Computed values

compound, symmetry, theory, result
K2CeAlSi4O12, C2/c, r²SCAN+U, n(Al 3p) per atom summed over filled states 0.7; occupied Al 3p band center relative to the valence band maximum -6.85 eV; n(Si 3p) per atom summed over filled states 0.9; occupied Si 3p band center relative to the valence band maximum -7.33 eV; n(O 2p) per atom summed over filled states 5.1; occupied O 2p band center relative to the valence band maximum -5.56 eV
Ti2Pd3Au6, C2/m, r2SCAN meta-GGA, n(Ti 3d) per atom summed over filled states 2.8; occupied Ti 3d band center relative to the Fermi level -2.41 eV; n(Pd 4d) per atom summed over filled states 9.4; occupied Pd 4d band center relative to the Fermi level -2.92 eV; n(Au 5d) per atom summed over filled states 9.6; occupied Au 5d band center relative to the Fermi level -4.90 eV
Ba2FeV2O8(OH), P21/m, r²SCAN+U, n(O 2p) per atom summed over filled states 5.0; occupied O 2p band center relative to the valence band maximum -1.95 eV; n(H 1s) per atom summed over filled states 0.3; occupied H 1s band center relative to the valence band maximum -5.75 eV
K3CuPd2F9, C2/m, r²SCAN+U, n(K 3p) per atom summed over filled states 6.0; occupied K 3p band center relative to the valence band maximum -12.37 eV; n(Cu 3d) per atom summed over filled states 9.1; occupied Cu 3d band center relative to the valence band maximum -3.83 eV; n(Pd 4d) per atom summed over filled states 8.3; occupied Pd 4d band center relative to the valence band maximum -2.07 eV
GaCl3, C2/m, r²SCAN+rVV10, n(Ga 4s) per atom summed over filled states 0.9; occupied Ga 4s band center relative to the valence band maximum -7.40 eV; n(Ga 4p) per atom summed over filled states 1.5; n(Cl 3p) per atom summed over filled states 5.3; occupied Cl 3p band center relative to the valence band maximum -1.44 eV
ScPS4, P-1, r²SCAN+rVV10, n(Sc 3d) per atom summed over filled states 1.6; n(P 3p) per atom summed over filled states 2.8; n(S 3p) per atom summed over filled states 4.6; occupied S 3p band center relative to the valence band maximum -2.39 eV
LiAc2WO6, P21/c, r²SCAN+U, n(O 2p) per atom summed over filled states 4.8; occupied O 2p band center relative to the valence band maximum -4.10 eV
AcMo2O7F, P2/c, r2SCAN meta-GGA, n(Ac 6d) per atom summed over filled states 0.9; occupied Ac 6d band center relative to the valence band maximum -2.78 eV; n(Ac 5f) per atom summed over filled states 0.4; occupied Ac 5f band center relative to the valence band maximum -2.21 eV; n(Mo 4d) per atom summed over filled states 3.4; occupied Mo 4d band center relative to the valence band maximum -3.59 eV
Li2HfTiPd2In2, P-4m2, r2SCAN meta-GGA, n(In 5s) per atom summed over filled states 1.1; occupied In 5s band center relative to the valence band maximum -6.06 eV; n(In 5p) per atom summed over filled states 2.8; occupied In 5p band center relative to the valence band maximum -2.24 eV
ZnIn3, Pnma, r2SCAN meta-GGA, n(Zn 3d) per atom summed over filled states 10; occupied Zn 3d band center relative to the Fermi level -7.71 eV; n(In 5s) per atom summed over filled states 1.3; occupied In 5s band center relative to the Fermi level -4.94 eV; n(In 5p) per atom summed over filled states 2.0; occupied In 5p band center relative to the Fermi level -3.47 eV
Ca2Ni3RhSb4, P-4m2, r2SCAN meta-GGA, n(Ni 3d) per atom summed over filled states 9.0; occupied Ni 3d band center relative to the Fermi level -1.95 eV; n(Rh 4d) per atom summed over filled states 8.6; occupied Rh 4d band center relative to the Fermi level -2.55 eV; n(Sb 5s) per atom summed over filled states 1.7; occupied Sb 5s band center relative to the Fermi level -10.03 eV
Ti4FeIr, P4/mmm, r2SCAN meta-GGA, n(Ti 3d) per atom summed over filled states 2.9; occupied Ti 3d band center relative to the Fermi level -1.53 eV; n(Fe 3d) per atom summed over filled states 7.0; occupied Fe 3d band center relative to the Fermi level -1.72 eV; n(Ir 5d) per atom summed over filled states 8.0; occupied Ir 5d band center relative to the Fermi level -3.69 eV
Sc3Zr2Ni2, C2/m, r2SCAN meta-GGA, n(Sc 3d) per atom summed over filled states 1.9; occupied Sc 3d band center relative to the Fermi level -1.52 eV; n(Zr 4d) per atom summed over filled states 3.2; occupied Zr 4d band center relative to the Fermi level -1.51 eV; n(Ni 3d) per atom summed over filled states 8.8; occupied Ni 3d band center relative to the Fermi level -2.38 eV
LaAg2Sn, P63/mmc, r2SCAN meta-GGA, n(Sn 5s) per atom summed over filled states 1.5; occupied Sn 5s band center relative to the Fermi level -7.31 eV; n(Sn 5p) per atom summed over filled states 3.2; occupied Sn 5p band center relative to the Fermi level -2.06 eV
La2YAu2Zn2Si4, Immm, r2SCAN meta-GGA, n(Au 5d) per atom summed over filled states 9.6; occupied Au 5d band center relative to the Fermi level -5.37 eV; n(Zn 3d) per atom summed over filled states 9.9; occupied Zn 3d band center relative to the Fermi level -7.70 eV; n(Si 3p) per atom summed over filled states 3.3; occupied Si 3p band center relative to the Fermi level -3.20 eV
Sc4Ir2Au, R-3m, r2SCAN meta-GGA, n(Sc 3d) per atom summed over filled states 1.8; occupied Sc 3d band center relative to the Fermi level -2.29 eV; n(Ir 5d) per atom summed over filled states 8.2; occupied Ir 5d band center relative to the Fermi level -2.82 eV; n(Au 5d) per atom summed over filled states 9.5; occupied Au 5d band center relative to the Fermi level -5.63 eV
Y8CuSe4S3, R-3m, r2SCAN meta-GGA, n(Y 4d) per atom summed over filled states 2.2; n(Cu 3d) per atom summed over filled states 9.6; occupied Cu 3d band center relative to the Fermi level -3.53 eV; n(Se 4p) per atom summed over filled states 4.6; occupied Se 4p band center relative to the Fermi level -4.88 eV; n(S 3p) per atom summed over filled states 4.6
Ba2YSnO6, Fm-3m, r2SCAN meta-GGA, n(Sn 5p) per atom summed over filled states 0.9; occupied Sn 5p band center relative to the Fermi level -3.13 eV; n(O 2p) per atom summed over filled states 5.1; occupied O 2p band center relative to the Fermi level -1.40 eV
VMo4Ir5, P4/mmm, r2SCAN meta-GGA, n(V 3d) per atom summed over filled states 3.9; occupied V 3d band center relative to the Fermi level -2.05 eV; n(Mo 4d) per atom summed over filled states 5.2; occupied Mo 4d band center relative to the Fermi level -3.05 eV; n(Ir 5d) per atom summed over filled states 7.8; occupied Ir 5d band center relative to the Fermi level -3.56 eV
Hf2Ta2Pd, I4/mmm, r2SCAN meta-GGA, n(Hf 5d) per atom summed over filled states 3.0; occupied Hf 5d band center relative to the Fermi level -2.05 eV; n(Ta 5d) per atom summed over filled states 4.1; occupied Ta 5d band center relative to the Fermi level -1.66 eV; n(Pd 4d) per atom summed over filled states 9.2; occupied Pd 4d band center relative to the Fermi level -3.96 eV
NaLi2VS4, I-42m, r2SCAN meta-GGA, n(V 3d) per atom summed over filled states 3.6; occupied V 3d band center relative to the valence band maximum -2.23 eV; n(S 3p) per atom summed over filled states 4.8; occupied S 3p band center relative to the valence band maximum -1.67 eV
La7PN5, Cmcm, r2SCAN meta-GGA, n(La 5d) per atom summed over filled states 1.6; occupied La 5d band center relative to the Fermi level -2.52 eV; n(La 4f) per atom summed over filled states 0.2; occupied La 4f band center relative to the Fermi level -2.43 eV; n(P 3p) per atom summed over filled states 3.8; occupied P 3p band center relative to the Fermi level -2.72 eV
LaYPd4Sn2, P-6m2, r2SCAN meta-GGA, n(Pd 4d) per atom summed over filled states 9.3; occupied Pd 4d band center relative to the Fermi level -3.25 eV; n(Sn 5s) per atom summed over filled states 1.4; occupied Sn 5s band center relative to the Fermi level -7.87 eV; n(Sn 5p) per atom summed over filled states 2.8; occupied Sn 5p band center relative to the Fermi level -2.90 eV
ordered SrTe0.5S0.5, P4/mmm, r²SCAN+rVV10, n(Te 5s) per atom summed over filled states 1.8; occupied Te 5s band center relative to the valence band maximum -9.78 eV; n(Te 5p) per atom summed over filled states 5.5; occupied Te 5p band center relative to the valence band maximum -1.37 eV; n(S 3p) per atom summed over filled states 5.5; occupied S 3p band center relative to the valence band maximum -1.09 eV